Formula  Space group  Method  Result  experimental value
WMnPt2  P4/mmm  r²SCAN  energy above the ground-state hull 56 meV atom⁻¹; cohesive energy per atom 6.09 eV per atom; electronic DOS g(E$_{F}$) 0.58 per eV per atom; Sommerfeld constant without mass enhancement 5.44 mJ/(mol K²); ρ 17.43 g cm⁻³; formation energy with SOC -0.436 eV per atom  -
NaCeRhH6  F-43m  r²SCAN  energy above the ground-state hull 0.0 meV atom⁻¹; cohesive energy per atom 3.24 eV per atom; electronic DOS g(E$_{F}$) 0.29 per eV per atom; Sommerfeld constant without mass enhancement 6.03 mJ/(mol K²); ρ 4.71 g cm⁻³  -
La-Zn-In compound La$_{3}$ZnIn$_{2}$  #164  r²SCAN  energy above the ground-state hull 30 meV atom⁻¹; cohesive energy per atom 3.54 eV per atom; electronic DOS g(E$_{F}$) 0.89 per eV per atom; Sommerfeld constant without mass enhancement 12.54 mJ/(mol K²); ρ 6.60 g cm⁻³  -
ordered W$_{0.5}$Mo$_{0.5}$  #227  r²SCAN  energy above the ground-state hull 7 meV atom⁻¹; cohesive energy per atom 6.80 eV per atom; electronic DOS g(E$_{F}$) 0.51 per eV per atom; Sommerfeld constant without mass enhancement 1.19 mJ/(mol K²); ρ 14.72 g cm⁻³; formation energy with SOC 0.008 eV per atom  -
BaIr$_{2}$GeAs  #107  r²SCAN  energy above the ground-state hull 0.0 meV atom⁻¹; cohesive energy per atom 5.35 eV per atom; electronic DOS g(E$_{F}$) 0.40 per eV per atom; Sommerfeld constant without mass enhancement 4.75 mJ/(mol K²); ρ 10.23 g cm⁻³; formation energy with SOC -0.716 eV per atom  -
ordered W$_{0.3125}$Mo$_{0.6875}$  #6  r²SCAN  energy above the ground-state hull 5 meV atom⁻¹; cohesive energy per atom 6.36 eV per atom; electronic DOS g(E$_{F}$) 0.52 per eV per atom; Sommerfeld constant without mass enhancement 1.23 mJ/(mol K²); ρ 13.03 g cm⁻³; formation energy with SOC 0.006 eV per atom  -
Ag-Ga-Al compound Ag$_{4}$GaAl$_{8}$  #6  r²SCAN  energy above the ground-state hull 97 meV atom⁻¹; cohesive energy per atom 3.24 eV per atom; electronic DOS g(E$_{F}$) 0.29 per eV per atom; Sommerfeld constant without mass enhancement 8.8 mJ/(mol K²); ρ 5.40 g cm⁻³  -
platinum bismuth phosphide (Pt$_{6}$Bi$_{2}$P)  #12  r²SCAN  energy above the ground-state hull 110 meV atom⁻¹; cohesive energy per atom 4.86 eV per atom; electronic DOS g(E$_{F}$) 0.68 per eV per atom; Sommerfeld constant without mass enhancement 14.40 mJ/(mol K²); ρ 16.61 g cm⁻³; formation energy with SOC -0.086 eV per atom  -
cubic germanium monosulfide (GeS)  #225  r²SCAN  energy above the ground-state hull 163 meV atom⁻¹; cohesive energy per atom 3.56 eV per atom; electronic DOS g(E$_{F}$) 0.003 per eV per atom; Sommerfeld constant without mass enhancement 0.012 mJ/(mol K²); ρ 4.43 g cm⁻³  GeS (Pnma): cohesive energy 715 kJ/mol (heats of formation); GeS (amorphous): density 3.31 g/cm³ (red-brown form, specific gravity)
Hf4In2CP  P-3m1  r²SCAN  energy above the ground-state hull 50 meV atom⁻¹; cohesive energy per atom 5.96 eV per atom; electronic DOS g(E$_{F}$) 0.38 per eV per atom; Sommerfeld constant without mass enhancement 7.12 mJ/(mol K²); ρ 10.77 g cm⁻³; formation energy with SOC -0.805 eV per atom  -
sodium copper osmium oxide (NaCuOsO$_{5}$)  #15  r²SCAN  energy above the ground-state hull 72 meV atom⁻¹; cohesive energy per atom 4.54 eV per atom; electronic DOS g(E$_{F}$) 0.03 per eV per atom; Sommerfeld constant without mass enhancement 0.56 mJ/(mol K²); ρ 5.93 g cm⁻³; formation energy with SOC -1.134 eV per atom  -
Ag5Au7  C2/m  r²SCAN  energy above the ground-state hull 7 meV atom⁻¹; cohesive energy per atom 3.26 eV per atom; electronic DOS g(E$_{F}$) 0.24 per eV per atom; Sommerfeld constant without mass enhancement 7.0 mJ/(mol K²); ρ 15.25 g cm⁻³; formation energy with SOC -0.062 eV per atom  -